- CaRb2Cl2I2 (space group I4/mmm): DFT-LDA cell volume 481.8 Å³, number of formula units Z 2
- germanium triphosphide (GeP3) (space group R-3m): GGA-PBEsol unit cell volume (hexagonal axes, 24 atoms) 409.3 Å³